Simulation summary

At the r2SCAN+rVV10 shifted to the HSE06 gap level, C9H8BrIOSe (P21) shows a long-wavelength refractive index of 1.89, a high-frequency dielectric constant ε∞ of 3.58, an index of refraction at 589 nm of 1.95, a long-wavelength birefringence of 0.420, a 589 nm birefringence of 0.486 and an Abbe coefficient of 18.

At the r2SCAN level, AsMnPd (P-62m) shows a Mn 3d orbital occupancy per atom of 5.5, a mean energy of the filled manganese 3d states measured from the Fermi level of -3.66 eV, a Pd 4d orbital occupancy per atom of 9.2, a mean energy of the filled palladium 4d states measured from the Fermi level of -3.75 eV, an As 4s orbital occupancy per atom of 1.7 and a mean energy of the filled arsenic 4s states measured from the Fermi level of -12.08 eV.

At the r2SCAN level, C2CrIn2V3 (P3m1) shows a resistivity × MFP, worst axis of 240 ×10⁻¹⁶ Ω m².

At the r2SCAN + SOC level, valence-band holes in marcasite-type As2Co (remark: The undoped crystal's own electrons and holes change the coefficient by 10 μV/K or more up to 10²¹ per cm³ at 300 K, up to 10²¹ at 600 K and up to 10²¹ at 900 K, and the second set's often at heavier doping and lower temperature too. Those values, of which some even have their sign reversed, hang on the overlap, and on giving electrons and holes the same relaxation time. r2SCAN can close a real gap. HSE06 gives these bands no gap) shows a Seebeck coefficient at 600 K and a carrier concentration of 1e+18 cm⁻³ of -15 μV K⁻¹, a Seebeck coefficient at 600 K and a carrier concentration of 1e+19 cm⁻³ of -15 μV K⁻¹, a Seebeck coefficient at 600 K and a carrier concentration of 1e+20 cm⁻³ of -15 μV K⁻¹ and a Seebeck coefficient at 600 K and a carrier concentration of 1e+21 cm⁻³ of -16 μV K⁻¹.

According to r2SCAN+rVV10, H7NO8P2Zn (P21/c) has a G-modulus of 15.7 GPa, a Young's modulus of 40.4 GPa, a Poisson's ratio of 0.28, a calculated density of 2.51 g cm⁻³, a bulk modulus of elasticity of 28.3 GPa and an elastic anisotropy (universal index) of 1.7.

At the r2SCAN level, Au6HfNb2 (R-3m) shows a spectral width of the hyperbolic regime of 0.00 eV and a ⟨ε2^inter⟩ (800–2500 nm) of 37.

According to r2SCAN, La2SnZn (Fm-3m) has a 5d-projected local density of states at the Fermi level per eV per lanthanum atom of 0.83, a 4f-projected local density of states at the Fermi level per eV per lanthanum atom of 0.11, a 3d-projected local density of states at the Fermi level per eV per zinc atom of 0.004, a 5s-projected local density of states at the Fermi level per eV per tin atom of 0.055 and a 5p-projected local density of states at the Fermi level per eV per tin atom of 0.15.

At the HSE06 level, FeInO6Zn3 (R3m) shows a magnitude of the largest Fe magnetic moment within atomic spheres of 3.85 Bohr magnetons and a magnitude of the largest O magnetic moment within atomic spheres of 0.10 Bohr magnetons.

According to r2SCAN, AgBaGe2Pd (I-4m2) has a color coordinate L* of 71, a CIELAB a* (+ red, − green) of 9, a CIELAB b* of 5 and a CIE 1976 a,b chroma of 11.

At the r2SCAN level, Ta2W (I4/mmm) shows an elastic stiffness constant C11 of 350 GPa, an elastic stiffness constant C12 of 176 GPa, an elastic stiffness constant C13 of 179 GPa, an elastic stiffness constant C33 of 339 GPa, an elastic stiffness constant C44 of 52.7 GPa and an elastic stiffness constant C66 of 47.3 GPa.

According to vdW-DF3-opt2, defect chalcopyrite HgGa2Se4 (I-4) has a formation energy of -0.47 eV per atom.

According to r2SCAN+rVV10 with HSE06 band edges, a hexagonal HfB2 (10-11)/δ-ZnCl2 (010) Schottky contact (remark: this method failed a lab check: a barrier's change between two metals on one substrate) has an electron injection barrier of 1.87 eV and a hole injection barrier of 3.70 eV.